Simulation summary

| crystal | space group | case | experimental value | functional | remark | result |
|---|---|---|---|---|---|---|
| wakefieldite (YVO4) | - | - | density 4.22 g/cm³ (298 K) | DFT-r2SCAN | - | D_calc 4.24 g cm⁻³; energy relative to competing phases -200 meV/atom; E_coh per atom 6.65 eV atom⁻¹ |
| BaAg2SiSe2S2 | C2 | electrons as charge carriers | - | r2SCAN with spin–orbit coupling | - | maximum S²σ/τ at 300 K 2.8 ×10¹⁰ W/(m K² s); maximum S²σ/τ at 600 K 9.5 ×10¹⁰ W/(m K² s); maximum S²σ/τ at 900 K 18 ×10¹⁰ W/(m K² s) |
| Ca-Pd compound Ca3Pd | Cmcm | - | - | DFT-r2SCAN | - | average QTAIM atomic volume of Ca 23.7 Å³; average QTAIM atomic volume of Pd 55.7 Å³ |
| Mo2S3Te | C2/m | isolated sheet, 3 layers | - | r2SCAN+D3(BJ) | - | cleaving energy 0.45 J m-2 |
| V-Ru compound V2Ru | P-3m1 | - | - | DFT-r2SCAN | - | B_0 254 GPa |
| Ca-Ni-Pt compound Ca2NiPt2 | Immm | - | - | DFT-r2SCAN | - | Im ε_inter at ħω = 3 eV 8.5; Im ε_inter at ħω = 5 eV 7.4 |
| YZnPS | R-3m | - | - | DFT-HSE06 | - | theoretical monolayer bandgap E_g 1.88 eV |
| barium zinc sulfide (Ba2ZnS3) | Pnma | - | density 4.5 g/cm³ (orthorhombic, experimental) | r2SCAN+rVV10 | - | E_hull 0.0 meV/atom; E_coh per atom 4.54 eV atom⁻¹; D_calc 4.57 g cm⁻³ |
| BaPdSi | P21/c | - | - | DFT-r2SCAN | - | d_NN(Pd–Si) 2.37 angstrom; d_NN(Ba–Pd) 3.14 angstrom |
| SiCl2F3I | Cmce | at 0.5 GPa | - | vdW-DF2 | - | electron effective mass 1.44 m₀ |
| palladium gold germanide (Pd8Au2Ge) | C2/m | - | - | DFT-HSE06 | - | theoretical E_g 0.00 eV |
| Zn-Cu compound Zn5Cu3 | P4/mmm | - | - | DFT-PBEsol | - | lowest optical-branch frequency at the BZ center (negative for an imaginary mode) 71.95 cm^-1 |
| aluminum tin oxide (Al2Sn4O11) | P-1 | temperature: 300 | - | DFT-HSE06 | - | lattice thermal conductivity (LTC) along the highest-LTC direction, HSE06-BTE, 300 K 17.25 W m⁻¹ K⁻¹; κ_L,avg (300 K, isotopically pure, BTE, HSE06) 15.47 W m⁻¹ K⁻¹; 4-phonon scattering normalised by total scattering for heat-transporting modes at 300 K (phonon Boltzmann equation, HSE06 hybrid DFT) 4.0 %; Λ_50 at 300 K (phonon BTE, HSE06) 69.8 nm; 300 K lattice thermal conductivity (LTC) along a from the Peierls–Boltzmann equation using HSE06 17.11 W m⁻¹ K⁻¹; b-axis lattice thermal conductivity at 300 K (HSE06, phonon BTE) 16.32 W m⁻¹ K⁻¹ |
| calcium bismuth fluoride (Ca2BiF) | P21/c | F self-interstitial (F_i), in the growth that favours it most | - | r2SCAN+rVV10 with HSE06 band edges | further charges may be stable | E_form at the VBM (q = +1) 0.99 eV; E_form at the VBM (q = -1) 1.75 eV |
| Ti4CdSiC2 | P-6m2 | - | - | r2SCAN+SOC | - | formation energy from the elements -0.78 eV atom⁻¹ |
| ErTaIr6 | P4/mmm | (113) surface | - | DFT-r2SCAN | - | surface energy γ 2.62 J m-2 |
| SiAs4Se8 | F-43m | - | - | GW (G₀W₀@r2SCAN) | - | theoretical E_g 1.10 eV |
| copper magnesium vanadium oxide (CuMg2V2O8) | P21/c | - | - | DFT-HSE06 | - | theoretical E_g 3.38 eV |
| scheelite ScVO4 | - | - | - | DFT-r2SCAN | - | root-mean-square displacement of Sc along one axis at 298 K 0.072 angstrom; root-mean-square displacement of V along one axis at 298 K 0.067 angstrom; root-mean-square displacement of O along one axis at 298 K 0.084 angstrom |
| rhombohedral perovskite LaAlO3 | - | -3% biaxial strain in the (0001) plane | unstrained LaAlO3 (perovskite, R-3c): band gap 5.6 eV | HISS | - | theoretical E_g 5.66 eV |
| a-Al0.77Hf0.23OxNy (N/(N+O) = 0.06) | - | - | - | r2SCAN+rVV10 | a learned potential made the glass | material density 5.023 g cm⁻³; Young's modulus 164.295 GPa; cation coordination number (mean) 5.009; average bond length d_avg 1.905 angstrom; energy of formation from the elements -3.215 eV atom⁻¹ |
| bcc W(111)/cubic TiW(111) [bcc (111)] interface, fit 2 | - | - | - | r2SCAN+rVV10 | - | work of separation per unit area 8.00 J m-2; shortest film–substrate distance 2.73 angstrom; contact potential difference (CPD) -0.216 eV |
| indium neptunium bromide (In3NpBr6) | P21/c | - | - | r2SCAN+U | - | spin splitting between the valence band edges 0.52 eV; CBM offset between the two spin channels 0.11 eV |
| Ba-Ir-Cu-Zn compound Ba4IrCuZn2 | P-6m2 | (0001) facet, terminated by Ba over IrZn and, on the other side, terminated by Ba over CuZn | - | r2SCAN+rVV10 | - | average surface energy 0.27 J m-2; E_cleav 34.0 meV/Å²; half the trace of the mean surface stress tensor (tensile positive) -0.3 N/m |
| CrPo2 | Pnnm | - | - | r2SCAN+rVV10 | - | Fermi-level density of states 0.56 per eV per atom |
| calcium zinc tin arsenide (CaZnSn2As4) | I-4 | (213) facet | - | r2SCAN+rVV10 | - | surface energy γ 0.61 J m-2 |
| Bi2Si2O7 | C2/m | Sn on Bi's site | - | DFT-HSE06 | - | (1+/1−) level relative to the valence band maximum 2.26 eV; (1+/1−) level's depth below the conduction band minimum 1.22 eV |
| Cu16ZnGa15Se16S15At | P1 | - | - | r2SCANh | - | volume per atom 20.5 Å³ per atom |
| C10H10O4S2 | P-1 | at 8 GPa | - | MGGAC | - | electron effective mass 1.21 m₀ |
| Ca3Mg2Zn7 | R-3m | - | - | DFT-r2SCAN | - | mean atoms-in-molecules (AIM) charge on Ca 1.31 e; mean atoms-in-molecules (AIM) charge on Mg 1.36 e; mean atoms-in-molecules (AIM) charge on Zn -0.95 e |
| beryllium sulfide (BeS) | P-3m1 | - | - | r2SCAN+rVV10 | - | theoretical direct band gap 5.15 eV |
| Cr-Rh-Ir compound CrRh4Ir | Cmmm | - | - | DFT-r2SCAN | - | formation energy from the elements -0.13 eV atom⁻¹ |